DFT results

Task: estimate the PBEsol result for ScYPt2 (space group P4/mmm).
Answer: elastic Debye temperature θD 237.6 K

Q: What does HISS give for Ag2BaSe4Si (space group I-42m)?
A: The elastic Debye temperature θD is 193.8 K.